* TlPb₂InSe₄ (C2/m): r²SCAN formation energy -0.64 eV atom⁻¹
* Cu4O3 (I41/amd): LAK formation energy -0.81 eV atom⁻¹
* Ba2AuN (R3m): HSE06 (remark: doubtful: it includes the strain energy of another functional's geometry) formation energy -0.53 eV atom⁻¹
* KTlCuBr6 (P1): r2SCAN+rVV10 formation energy -0.81 eV atom⁻¹
* MnAlBO₅ (P4/nmm): r2SCAN+U formation energy -2.30 eV atom⁻¹
* B3N3H2 (Pmmn): r2SCAN+rVV10 formation energy -0.98 eV atom⁻¹
* Ti₂CrRh (P4/mmm): r²SCAN formation energy -0.47 eV atom⁻¹
* SrEuMnO₄ (I4mm): r2SCAN+U formation energy -2.85 eV atom⁻¹
* ScAuIn (F-43m): PBEsol formation energy -0.61 eV atom⁻¹
* ZnAl2SiP4 (I-42m): HSE06 formation energy -0.56 eV atom⁻¹
* Cd₄HfGeO₈ (C2/m): PBEsol formation energy -1.70 eV atom⁻¹
* C₇H₇N₃ (Pca2₁): r2SCAN+rVV10 formation energy -0.03 eV atom⁻¹
* ordered GaTe₀.₅Se₀.₅ (P6₃mc): r2SCAN+rVV10 formation energy -0.51 eV atom⁻¹
* ScRu₂Al (P4/mmm): r²SCAN formation energy -0.63 eV atom⁻¹
* CuCd (Pnma): SG4 formation energy 0.06 eV atom⁻¹
* AgY₂AsTe₂ (I4̄m2): PET-MAD-S 1.6 (machine-learned potential) formation energy -1.03 eV atom⁻¹